crystal & space group & method & result \\
\hline
Hg2AuGaO4 & P2/m & DFT (r2SCAN) & magnetic moment 0.00 μB per atom \\
Ba2In2O5 & Ima2 & DFT-PBE & longest distance from Ba to its first shell of neighbours 2.893 Å \\